Simulation summary

tetragonal HgPbTe2 (space group P-4m2)
functional: PET-OMat-S (machine-learned potential)
unit cell volume: 171.5 Å³
number of formula units Z: 1
volume per atom: 42.87 Å³

tetragonal Ca2CuO4Zn (space group P4/mmm)
functional: SevenNet-l3i5 (machine-learned potential)
cell volume: 121.7 Å³
number of atoms in the cell: 8

trigonal FN6Na3 (space group P-3m1)
functional: HSE06
cell volume V (Z = 1): 140.3 Å³
volume per atom: 14.03 Å³

CuAu-ordered GaAlAs2 (space group P-4m2)
functional: LDA
cell volume V: 89.25 Å³
number of atoms in the cell: 4

wurtz-kesterite Li2S4SnZn
functional: r2SCAN+rVV10
conventional cell volume: 337.8 Å³
number of atoms in the cell: 16
volume per atom: 21.11 Å³

rhombohedral AsTa (space group R3m)
functional: MACE-MPA-0 (machine-learned potential)
volume of the conventional unit cell (hexagonal axes): 211.3 Å³
number of formula units Z: 6

Zr2Sn3S10 (space group P-3m1)
functional: MACE-MPA-0+D3(BJ) (machine-learned potential)
unit-cell volume: 328.6 Å³
number of atoms in the cell: 15

trigonal Cl6CoK2Li (space group P-3m1)
functional: r2SCAN+U+rVV10
unit cell volume: 227.9 Å³
number of atoms in the cell: 10

orthorhombic CuSbY2 (space group Amm2)
functional: r2SCAN
cell volume V (Z = 2): 196.9 Å³

monoclinic AsSc5Te5 (space group C2/m)
functional: r2SCAN+rVV10
unit cell volume: 572.7 Å³
number of formula units Z: 2
volume per atom: 26.03 Å³

monoclinic Lu2O7Si2 (space group P21/m)
functional: r2SCAN
volume of the unit cell: 270.4 Å³
number of atoms in the cell: 22

SnMoSe3Te (space group P3m1)
functional: optB88-vdW
conventional cell volume: 157.0 Å³
number of atoms in the cell: 6

tetragonal BeFe2Si (space group P4/mmm)
functional: r2SCAN
unit cell volume (4 atoms): 38.10 Å³

rhombohedral Cu4Nb3O12Os (space group R-3)
functional: r2SCAN+U
unit cell volume (hexagonal axes, Z = 12): 2618 Å³

monoclinic Cl2Mn (space group C2/m)
functional: rev-vdW-DF2
unit-cell volume (Z = 2): 133.5 Å³

monoclinic Cu3Si2 (space group C2/m)
functional: r2SCAN
cell volume (Z = 2): 123.8 Å³

tetragonal AlNaSi (space group P4/nmm)
functional: PBE
volume of the unit cell (Z = 2): 126.0 Å³

2H-CrS2
functional: r2SCAN+rVV10
volume of the unit cell (Z = 2): 102.0 Å³

rhombohedral Mg5SeTe4 (space group R3m)
functional: PBEsol
unit-cell volume (hexagonal axes): 955.7 Å³
number of formula units Z: 3

L12 CrPd3
functional: PBEsol
remark: not the ground state
cell volume V: 56.39 Å³
number of formula units Z: 1
volume per atom: 14.10 Å³

tetragonal HfN2Ti (space group P4/mmm)
functional: r2SCAN
unit cell volume: 42.68 Å³
number of formula units Z: 1

tetragonal GaMnSi (space group I4/mmm)
functional: HISS
unit cell volume (Z = 4): 154.5 Å³

In4AlP3As2 (space group Imm2)
functional: HSE06
conventional cell volume (20 atoms): 510.6 Å³

ScGeSe3 (space group Cmc21)
functional: r2SCAN+D4
unit-cell volume: 482.2 Å³
number of formula units Z: 4